Computed values

Mn2TiO6 (C2/m) / r²SCAN / density: 4.62 g/cm³ / energy above competing phases: 24 meV/atom / cohesive energy: 5.56 eV/atom
Au2CSe (Pc) / r²SCAN+rVV10 / density: 11.31 g/cm³ / energy above competing phases: 61 meV/atom / cohesive energy: 4.49 eV/atom / states at Fermi level: 0.20 per eV per atom
Cu16Ga16TeSe16S15 (P2) / r²SCANh / density: 5.10 g/cm³ / energy above competing phases: 9 meV/atom
yttrium thorium boride (Y7ThB16) (P6/mmm) / r²SCAN / density: 5.74 g/cm³ / energy above competing phases: 31 meV/atom / cohesive energy: 6.17 eV/atom / states at Fermi level: 0.33 per eV per atom
titanium oxide (Ti3O5) (C2/m) / r²SCAN+U / density: 4.13 g/cm³ / energy above competing phases: 32 meV/atom; vs observed: density = 4.24 g/cm³ (298 K)
La4Ir2Au5 (P2/m) / r²SCAN / density: 11.9 g/cm³
intermetallic MoCu (Pm-3m) / r²SCAN / density: 9.713 g/cm³ / mean distance to the nearest neighbour: 2.607 Å / lattice constant a: 3.010 Å / shortest distance from Mo to another atom: 2.607 Å
strontium tungsten oxide (SrW4O12) (Im-3m) / r²SCAN+rVV10 / density: 7.46 g/cm³ / energy above competing phases: 10 meV/atom / cohesive energy: 6.59 eV/atom / states at Fermi level: 0.16 per eV per atom
Ag3(SO4)4 (P-1) / r²SCAN / density: 3.59 g/cm³ / energy above competing phases: 40 meV/atom / cohesive energy: 3.82 eV/atom
a-Si0.56Ge0.23Na0.21Ox / r²SCAN+rVV10 (remark: a learned potential made the glass) / density: 2.71 g/cm³
Na4P2Se6 (P21/c) / r²SCAN+rVV10 / density: 3.34 g/cm³ / energy above competing phases: 19 meV/atom / cohesive energy: 3.14 eV/atom
perovskite NaSbO3 (Pnma) / r²SCAN / density: 5.67 g/cm³ / energy above competing phases: 49 meV/atom / cohesive energy: 4.17 eV/atom; vs observed: NaSbO3 (R-3): density = 4.8 g/cm³ (powder, commercial grade, about 95% pure)